First-principles data

crystal & space group & theory & remark & alloy formation enthalpy from the Pm-3m parent compounds Na3PoF and Ag3PoF [meV/atom] \\
\hline
NaAg2PoF & No. 123 & r2SCAN meta-GGA & doubtful: the cell and its end members may not have kept one structure & -23.56 \\